DFT results

| Crystal | Space group | Functional | Real part of the dielectric function at 633 nm | ε$_2$ at 633 nm |
|---|---|---|---|---|
| epsilon-Cu$_3$Sb | Pmmn | r2SCAN meta-GGA | -4.9 | 30 |
| LaAgGa3 | I4mm | r2SCAN meta-GGA | -6.9 | 26 |
| BaCu$_4$SbP$_2$ | P4/mmm | r2SCAN meta-GGA | -0.30 | 8.7 |
| ordered W$_5$Ge$_{0.5}$Si$_{2.5}$ | I422 | r2SCAN meta-GGA | -0.25 | 24 |
| LaRh$_4$Bi$_{12}$ | Im-3 | r2SCAN+rVV10 | -4.2 | 34 |
| Ba$_2$CaSn$_6$ | P-3m1 | r2SCAN meta-GGA | 0.14 | 22 |
| Pr$_2$AuP$_2$O | C2/m | r2SCAN meta-GGA | 11 | 7.6 |
| Sr$_2$Pd$_4$Zn$_5$ | Fmmm | r2SCAN meta-GGA | -11 | 12 |
| Pd$_2$PtSi | Fmmm | r2SCAN meta-GGA | -1.7 | 30 |
| Hf$_2$NbCo | P4/mmm | r2SCAN meta-GGA | -3.8 | 24 |
| C15b Laves phase CaMgNi$_4$ | - | r2SCAN meta-GGA | -9.1 | 17 |
| MgPd$_3$Ag$_2$ | Cmmm | r2SCAN meta-GGA | -8.0 | 17 |
| YAg$_2$In | P6$_3$/mmc | r2SCAN meta-GGA | 3.5 | 14 |
| Sc$_{12}$Ni$_5$In | Immm | r2SCAN meta-GGA | -2.9 | 18 |
| Nb5Ru6Ge | Immm | r2SCAN meta-GGA | 11 | 35 |
| SrCu$_9$Al$_4$ | I4/mcm | r2SCAN meta-GGA | -10 | 11 |
| Ca$_3$Pd$_3$Al | Cmcm | r2SCAN meta-GGA | -7.7 | 6.3 |
| TiMoP2 | P-3m1 | r2SCAN meta-GGA | -1.6 | 23 |
| Sr$_3$Cu$_9$Si$_2$ | Immm | r2SCAN meta-GGA | -6.0 | 13 |
| Hf$_5$RuZn$_4$ | P4/mmm | r2SCAN meta-GGA | 3.0 | 29 |
| C14 HfAl$_2$ | P6$_3$/mmc | r2SCAN meta-GGA | 5.1 | 26 |
| YSc4Se5 | Immm | r2SCAN meta-GGA | -3.7 | 2.7 |
| Sr$_4$CaMg$_2$ | R-3m | r2SCAN meta-GGA | -7.6 | 5.5 |
| Ti$_2$RhPt$_6$ | C2/m | r2SCAN meta-GGA | 1.4 | 34 |